- U2O(PO4)2 in Cmce: r²SCAN+U magnetic moment 0.00 μB/atom
- TiV2Pd9 in No. 123: DFT-r2SCAN magnetic moment 0.00 μB/atom
- Sr8SbP4 in No. 12: r²SCAN+rVV10 magnetic moment 0.07 μB/atom
- hexagonal ErSi2: DFT (LDA) (remark: not the ground state) magnetic moment 0.71 μB/atom
- Sc4CoAg3 in No. 123, uniaxially strained by +3.6% along [001], zero transverse strain: EV93 magnetic moment 0.06 μB/atom
- Ag6In in No. 148: DFT-r2SCAN magnetic moment 0.00 μB/atom
- La3AuSi3 in No. 12: DFT-r2SCAN (remark: the magnetic order is undecided) magnetic moment 0.00 μB/atom
- SrAgSF in No. 129: DFT-r2SCAN magnetic moment 0.00 μB/atom